DFT results

aluminum monosulfide (AlS) (space group C2/m) by DFT-HSE06 -> calculated smallest direct band-gap energy E_g,dir 2.35 eV, calculated band gap in the presence of spin-orbit coupling 2.10 eV
inverse spinel magnesium gallate (space group Imma) by DFT-r2SCAN -> rms vibrational amplitude of Mg in the a direction at 298 K 0.062 angstrom, root mean square displacement (RMSD) of Mg along the crystallographic b axis at 298 K 0.067 angstrom, rms vibrational amplitude of magnesium in the c direction at 298 K 0.066 angstrom, rms vibrational amplitude of Ga in the a direction at 298 K 0.062 angstrom, root mean square displacement (RMSD) of Ga along the crystallographic b axis at 298 K 0.057 angstrom, rms vibrational amplitude of gallium in the c direction at 298 K 0.057 angstrom
Na2 O4 Pd3 (space group Immm) by DFT-r2SCAN -> occupation n_4d per Pd atom 8.6, occupied Pd 4d band centre relative to the VBM -3.04 eV, occupation n_2p per O atom 5.0, occupied O 2p band centre relative to the VBM -4.76 eV
Al1 B6 O18 Sc1 Sr6 (space group R-3), beryllium substituting for boron by r2SCAN with HSE06 band edges -> (0/+) level relative to the valence band maximum 1.25 eV, donor ionization energy (0/+) 5.64 eV, acceptor ionization energy (−/0) 1.35 eV, (−/0) level's depth below the conduction band minimum 5.54 eV
In3Ir on a-Al2O3 by r2SCAN with HSE06 band edges (remark: a learned potential made the glass; doubtful) -> p-type barrier height 4.453 eV
Ca8 Sn2 Zn1 (space group C2/m) by DFT-r2SCAN -> saturation magnetization 0.035 T, spin polarisation P(E_F) 35 %
amorphous Ho0.7Ta0.3O1.8 on 4H-SiC by r2SCAN with hybrid band edges (remark: a learned potential made the glass; 4f levels left out) -> VBO (barrier for holes from 4H-SiC into Ho0.7Ta0.3O1.8) 2.492 eV
P2 S8 Zn3(111) slab (space group P-4n2) by r2SCAN+rVV10 -> semilocal electron affinity χ = E_vac − E_C 3.60 eV, surface ionisation energy I at the semilocal level 6.24 eV
Al-terminated Ti3AlC2 (0001) (312 MAX type)/Rh (111) interface by r2SCAN+rVV10 (remark: this method failed its lab check) -> work of separation 4.84 J m-2, min(W_sep, 2γ_metal) 4.84 J m-2, Young contact angle θ_Y 36 deg
Co2 Ge3 O12 Ta1 (space group Cmm2) by r2SCAN+U -> D_calc 6.82 g/cm^3, formation energy with respect to competing phases 76 meV atom⁻¹
Mg2 Pd8 Zr1 (space group C2/m) by DFT-r2SCAN -> shortest Mg–Pd distance 2.67 angstrom, distance between nearest palladium atoms 2.74 angstrom, shortest Zr–Pd distance 2.76 angstrom
Ag2 Ba2 F2 Se1 Te1 (space group P4mm) by DFT-r2SCAN -> F_vib(50 K) 21 meV atom⁻¹, F_vib(100 K) 14 meV atom⁻¹, F_vib(200 K) -14 meV atom⁻¹, F_vib(298 K) -54 meV atom⁻¹, F_vib(600 K) -219 meV atom⁻¹, F_vib(1000 K) -498 meV atom⁻¹
Ta3RuAl2C (space group Fd-3m) by DFT-r2SCAN -> ε_2^inter(3 eV) 14, ε_2^inter(5 eV) 8.5
C1 N3 P1 (space group I2_12_12_1) by DFT-HSE06 -> E_f 0.01 eV atom⁻¹
ordered MgTe0.5Se0.5 (space group R3m), indium substituting for magnesium by the study of a defect in DD-RSH-CAM (with r2SCAN+rVV10's lattice and size correction) -> donor ionisation energy E_C − E_D calculated with DD-RSH-CAM 0.59 eV, DD-RSH-CAM acceptor ionisation energy of the defect, measured from the valence band edge 2.77 eV, DD-RSH-CAM depth of the defect's deepest level from the nearer band edge 0.59 eV
CaSn2Sb2 (space group Cmcm) by r2SCAN+rVV10 -> shortest Sn–Sb distance 3.13 angstrom, distance between nearest antimony atoms 3.16 angstrom, distance between nearest tin atoms 3.16 angstrom, shortest Ca–Sb distance 3.29 angstrom
P2 Pd1 S6 (space group C2) by r2SCAN+rVV10 and r2SCAN (remark: signs depend on the cell's orientation) -> piezoelectric constant d34 -1.6 pC/N, piezoelectric constant d36 0.1 pC/N
Ba4 Ga1 Nb3 O12 (space group Im-3m) by DFT-r2SCAN -> principal EFG component V_zz at the Ba site -3.05 ×10²¹ V/m², quadrupole asymmetry parameter for barium 0.00, magnitude of e²qQ/h at the Ba site 17.4 MHz, highest ν_NQR(Ba) 8.69 MHz, principal EFG component V_zz at the Ga site 0.00 ×10²¹ V/m², principal EFG component V_zz at the Nb site 1.07 ×10²¹ V/m²
Nb1 Ni2 Pb2 Sc1 (space group R3m) by phonons at Γ and the response to a field (r2SCAN) -> ε_s (AMSET input) 28.9, effective polar optical phonon energy 31 meV
Ca1 Pd1 Te1 (space group P6_3/mmc) by DFT-r2SCAN -> magnitude of e²qQ/h at the Pd site 195 MHz, highest ν_NQR(Pd) 58.4 MHz, principal EFG component V_zz at the Te site -17.0 ×10²¹ V/m², quadrupole asymmetry parameter for tellurium 0.00
Pa2N2Po (space group I4/mmm) by DFT-r2SCAN -> site-resolved magnetic moment (Pa) 0.63 Bohr magnetons, site-resolved magnetic moment (N) -0.04 Bohr magnetons, site-resolved magnetic moment (Po) -0.04 Bohr magnetons
B78C13H9 glass (at.%, mass density 2.095 g cm⁻³) by r2SCAN+rVV10 (remark: a learned potential made the glass) -> ⟨Z*⟩ of B 0.22 e, ⟨Z*⟩ of C -1.16 e, ⟨Z*⟩ of H -0.16 e
Mn1 Ta2 Ti1 (space group P4/mmm) by DFT-r2SCAN -> single-crystal elastic constant C11 366 GPa, single-crystal elastic constant C12 103 GPa, single-crystal elastic constant C13 134 GPa, single-crystal elastic constant C33 253 GPa, single-crystal elastic constant C44 91.4 GPa, single-crystal elastic constant C66 55.6 GPa
Al1 Mn8 W3 (space group P3m1) by DFT-r2SCAN -> W-5d N(E_F) per eV per W atom 0.90, Mn-3d N(E_F) per eV per Mn atom 0.70, Al-3p N(E_F) per eV per Al atom 0.15
boron monosulfide (BS) (space group R-3m), hydrogen at an interstitial site by the study of a defect (r2SCAN+rVV10, against HSE06's band edges) -> energy of formation of the defect with the Fermi energy at the gap centre, in the growth limit that favours it 2.92 eV
Cu1 Mn1 Na1 Se2 (space group P3m1) by DFT-HSE06 -> calculated smallest direct band-gap energy E_g,dir 1.77 eV
B1 Rb3 S11 Ta2 (space group Cc) by r2SCAN+rVV10 -> shortest B–S distance 1.81 angstrom, distance between nearest sulfur atoms 2.07 angstrom, shortest Ta–S distance 2.21 angstrom, shortest Rb–S distance 3.25 angstrom
(Ta2O5)0.818(PbO)0.182 glass by r2SCAN+rVV10 (remark: a learned potential made the glass; this method failed its lab check; its conductivities tend to be low) -> thermal conductivity at 600 K from Allen-Feldman theory 0.727 W m⁻¹ K⁻¹
langbeinite-type Cs2Mg2W3O12 by DFT-r2SCAN -> energy separation between the two highest valence bands 0.00 eV
Cl4 Cs2 V1 (space group I4/mmm) by r2SCAN+U+rVV10 -> shortest V–Cl distance 2.51 angstrom, shortest Cs–Cl distance 3.45 angstrom
Ag4 Al1 Ca5 (space group P4/mmm) by DFT-r2SCAN -> principal EFG component V_zz at the Al site -1.52 ×10²¹ V/m², quadrupole asymmetry parameter for aluminum 0.00, magnitude of e²qQ/h at the Al site 5.39 MHz, highest ν_NQR(Al) 1.62 MHz
La1 Rh8 Sr3 (space group R3m) by DFT-r2SCAN -> ε_2^inter(3 eV) 12, ε_2^inter(5 eV) 6.9